We ran optB88-vdW on tetragonal Nb1 W4 in I4/m, no. 87 and found that its volume of the unit cell is 164.7 Å³ and its number of atoms in the cell is 10. We ran r2SCAN+rVV10 on NaLi2ErI6 in C2 and found that its volume of the unit cell (20 atoms) is 687.8 Å³. We ran HSE06 on ZnPbF6 in R-3 and found that its volume of the unit cell (hexagonal axes, Z = 3) is 362.8 Å³ and its volume per atom is 15.12 Å³. We ran r²SCAN on hexagonal Cu1 N1 Ti2 in P63/mmc, no. 194 and found that its volume of the unit cell is 99.12 Å³, its number of formula units Z is 2 and its volume per atom is 12.39 Å³. When rhombohedral Sb2 Sr1 Te4 in R-3m, no. 166 is calculated with r²SCAN, the volume of the unit cell (hexagonal axes, 21 atoms) is 744.9 Å³ and the volume per atom is 35.47 Å³. We ran LDA on orthorhombic Pb1 Se1 in Cmcm, no. 63 and found that its volume of the unit cell is 212.3 Å³ and its number of formula units Z is 4. We ran PET-MAD-S 1.6+D3(BJ) (machine-learned potential) on CO2 in R-3c and found that its volume of the unit cell (hexagonal axes, 72 atoms) is 1024 Å³ and its volume per atom is 14.22 Å³. When hexagonal Na3 Nb1 O4 in P63mc, no. 186 is calculated with r²SCAN, the volume of the unit cell (Z = 2) is 251.2 Å³. When hexagonal Cr1 O9 P3 in P-6c2, no. 188 is calculated with r2SCAN+U, the volume of the unit cell is 352.3 Å³ and the number of atoms in the cell is 26. When CdMgTe2 in I-42d is calculated with PBEsol, the volume of the unit cell is 540.6 Å³, the number of atoms in the cell is 16 and the volume per atom is 33.79 Å³. We ran PBEsol on tetragonal Al1 K1 O6 Zr2 in P4/mmm, no. 123 and found that its volume of the unit cell (Z = 1) is 133.3 Å³. We ran PBEsol on Ta3Al in Pm-3n and found that its volume of the unit cell is 136.6 Å³, its number of atoms in the cell is 8 and its volume per atom is 17.08 Å³. When CaLaIrCu in Amm2 is calculated with HSE06, the volume of the unit cell (Z = 2) is 190.4 Å³. We ran r²SCAN on cubic Bi1 Li1 Pb1 in F-43m, no. 216 and found that its volume of the unit cell (12 atoms) is 401.9 Å³. We ran r²SCAN on monoclinic Cu4 Sr3 Zn4 in C2/m, no. 12 and found that its volume of the unit cell is 473.9 Å³ and its number of formula units Z is 2. When Li2Sb2Se3S in Pm is calculated with PW91, the volume of the unit cell (8 atoms) is 193.9 Å³. We ran PET-OMAD-S+D3(BJ) (machine-learned potential) on tetragonal O2 S1 in P42/mbc, no. 135 and found that its volume of the unit cell is 330.4 Å³ and its number of atoms in the cell is 24. We ran r²SCAN on tetragonal Al1 Cu1 Hg2 Se4 in I-4, no. 82 and found that its volume of the unit cell (Z = 2) is 403.6 Å³. When Cu2HgSnSeS3 in Cm is calculated with r²SCAN, the volume of the unit cell is 354.4 Å³, the number of formula units Z is 2 and the volume per atom is 22.15 Å³. We ran MACE-MPA-0 (machine-learned potential) on orthorhombic Hg7 S3 Te4 in Imm2, no. 44 and found that its volume of the unit cell (28 atoms) is 913.4 Å³. We ran PBEsol on rhombohedral B1 Gd2 in R-3m, no. 166 and found that its volume of the unit cell (hexagonal axes, 9 atoms) is 221.8 Å³. We ran r2SCAN+rVV10 on monoclinic Ge3 S5 Se1 in Cm, no. 8 and found that its volume of the unit cell is 367.1 Å³ and its number of formula units Z is 2. When cubic perovskite SrSiO3 is calculated with r²SCAN, the volume of the unit cell is 48.95 Å³, the number of atoms in the cell is 5 and the volume per atom is 9.790 Å³. When tetragonal Ag1 In4 Rh5 in P4/mmm, no. 123 is calculated with r2SCAN+rVV10, the volume of the unit cell (Z = 1) is 160.7 Å³.